Calculations on a vacant tin site in TiSnO4 in Cmmm, orthorhombic with r²SCAN with HSE06 band edges (remark: By its imaginary polar vibration the perfect crystal would distort at 0 K, and these numbers are for the undistorted form) yield a N_unpaired (q = +2) of 0.00, a N_unpaired (q = +1) of 1, a N_unpaired (q = -1) of 1, a N_unpaired (q = -2) of 0.00 and a N_unpaired (q = -4) of 0.00.
With r²SCAN with HSE06 band edges, we obtain for a vacant oxygen site in Ta9VO25 in I-4, tetragonal (on the 8g position, fractional coordinates 0.18, 0.78, 0.01) (remark: further charges may be stable) a N_unpaired (q = +2) of 0.00 and a N_unpaired (q = +1) of 1.
With r²SCAN with HSE06 band edges, we obtain for Li on Ta's site in β-Li3TaO4 in C2/c a N_unpaired (q = -3) of 1 and a N_unpaired (q = -4) of 0.00.
With r²SCAN with HSE06 band edges, we obtain for interstitial bismuth in SrBi2O6 in P-31m, trigonal (remark: further charges may be stable) a N_unpaired (q = +3) of 0.00, a N_unpaired (q = +2) of 1 and a N_unpaired (q = +1) of 0.00.
Calculations on a vacant silicon site in chalcopyrite cadmium silicon arsenide in I-42d, tetragonal with r²SCAN with HSE06 band edges (remark: further charges may be stable) yield a N_unpaired (q = +2) of 0.00, a N_unpaired (q = 0) of 0.00, a N_unpaired (q = -3) of 1 and a N_unpaired (q = -4) of 0.00.
With r²SCAN+rVV10 with HSE06 band edges, we obtain for an antimony antisite on the aluminum site in InAl4Sb5 in Imm2, orthorhombic (Wyck. 4d, x/a = 0, y/b = 0.2, z/c = 0.0) (remark: further charges may be stable) a N_unpaired (q = +2) of 0.00, a N_unpaired (q = +1) of 1 and a N_unpaired (q = 0) of 0.00.
Calculations on boron replacing silicon in Ag10Si4O13 in P-1, triclinic (2i site at (0.22, 0.58, 0.75)) with r²SCAN with HSE06 band edges (remark: further charges may be stable) yield a N_unpaired (q = 0) of 1 and a N_unpaired (q = -1) of 0.00.
Calculations on K on Ba's site in Ba2OTe in P4/nmm (site 2a at 0.75 0.25 0) with r²SCAN+rVV10 with HSE06 band edges (remark: further charges may be stable) yield a N_unpaired (q = 0) of 1 and a N_unpaired (q = -1) of 0.00.
With r²SCAN+rVV10 with HSE06 band edges, we obtain for a vacant germanium site in La3CuGeSe7 in P6_3, hexagonal a N_unpaired (q = +2) of 0.00, a N_unpaired (q = +1) of 1, a N_unpaired (q = 0) of 0.00, a N_unpaired (q = -2) of 0.00 and a N_unpaired (q = -4) of 0.00.
Calculations on nickel replacing beryllium in barylite-1O (BaBe2Si2O7) with r²SCAN with HSE06 band edges yield a N_unpaired (q = +1) of 3, a N_unpaired (q = 0) of 2, a N_unpaired (q = -1) of 1, a N_unpaired (q = -2) of 0.00 and a N_unpaired (q = -4) of 0.00.
With r²SCAN with HSE06 band edges, we obtain for Cl on O's site in HfW2O8 in P213 (site 4a at 0.48 0.48 0.48) (remark: further charges may be stable) a N_unpaired (q = +1) of 0.00 and a N_unpaired (q = 0) of 1.
Calculations on europium replacing zinc in zinc thiogallate in P-42m, tetragonal with r²SCAN with HSE06 band edges yield a N_unpaired (q = +1) of 6 and a N_unpaired (q = 0) of 7.
With r²SCAN with HSE06 band edges, we obtain for interstitial oxygen in α-strontium metasilicate in C2/c, monoclinic a N_unpaired (q = +1) of 1, a N_unpaired (q = 0) of 0.00, a N_unpaired (q = -1) of 1 and a N_unpaired (q = -2) of 0.00.
With r²SCAN with HSE06 band edges, we obtain for Ca on Mg's site in CaMgSi2O6 in C2/c a N_unpaired (q = +1) of 1 and a N_unpaired (q = 0) of 0.00.
Calculations on a lithium interstitial defect in auric oxide in Fdd2, orthorhombic with r²SCAN with HSE06 band edges (remark: further charges may be stable) yield a N_unpaired (q = +1) of 0.00 and a N_unpaired (q = 0) of 1.
With r²SCAN with HSE06 band edges, we obtain for cerium replacing zinc in Zn2SeS in P-4m2, tetragonal a N_unpaired (q = +2) of 0.00, a N_unpaired (q = +1) of 1 and a N_unpaired (q = 0) of 2.
With r²SCAN with HSE06 band edges, we obtain for a lanthanum antisite on the scandium site in BaLa2Sc2O7 in P4_2/mnm, tetragonal a N_unpaired (q = +2) of 0.00, a N_unpaired (q = +1) of 1 and a N_unpaired (q = 0) of 0.00.
With r²SCAN with HSE06 band edges, we obtain for O vacancy in clinoenstatite (MgSiO3) in P21/c (site 4e at 0.39 0.22 0.51) (remark: further charges may be stable) a N_unpaired (q = +2) of 0.00, a N_unpaired (q = 0) of 0.00 and a N_unpaired (q = -1) of 1.
With r²SCAN with HSE06 band edges, we obtain for substitutional chromium in diamond-cubic germanium (remark: further charges may be stable) a N_unpaired (q = 0) of 2 and a N_unpaired (q = -1) of 3.
With r²SCAN+rVV10 with HSE06 band edges, we obtain for interstitial phosphorus in zinc blende indium phosphide in F-43m, cubic a N_unpaired (q = +3) of 0.00, a N_unpaired (q = +2) of 1, a N_unpaired (q = +1) of 0.00, a N_unpaired (q = 0) of 1 and a N_unpaired (q = -1) of 0.00.
With r²SCAN with HSE06 band edges, we obtain for a ruthenium interstitial defect in monoclinic zirconium dioxide in P2_1/c, monoclinic (remark: further charges may be stable) a N_unpaired (q = +4) of 2, a N_unpaired (q = +3) of 1, a N_unpaired (q = +2) of 0.00, a N_unpaired (q = +1) of 1, a N_unpaired (q = 0) of 0.00 and a N_unpaired (q = -2) of 0.00.
With r²SCAN with HSE06 band edges, we obtain for selenium replacing sulfur in Sr2P2S6 in P2_1/c, monoclinic (reduced coordinates (0.28, 0.69, 0.96), position 4e) (remark: further charges may be stable) a N_unpaired (q = +2) of 0.00, a N_unpaired (q = +1) of 1 and a N_unpaired (q = 0) of 0.00.
With r²SCAN+rVV10 with HSE06 band edges, we obtain for chlorine replacing oxygen in C11H10O3 in P2_1, monoclinic (2a site at (0.13, 0.5, 0.02)) a N_unpaired (q = +1) of 0.00, a N_unpaired (q = 0) of 1 and a N_unpaired (q = -1) of 0.00.
Calculations on nickel replacing magnesium in Mg2Cd2TeSe3 in C2, monoclinic with r²SCAN+rVV10 with HSE06 band edges yield a N_unpaired (q = +1) of 3, a N_unpaired (q = 0) of 2 and a N_unpaired (q = -1) of 1.